Computed values

La₄SnSbSe₂ (No. 10) | r2SCAN+rVV10 | bulk modulus B0 61 GPa
TiCrAg (No. 129) | r2SCAN | modulus of rigidity 60.4 GPa | elastic modulus 153 GPa | Poisson's ratio (μ) 0.27 | density 7.32 g/cm3 | bulk modulus (K) 109 GPa | universal elastic anisotropy index 0.53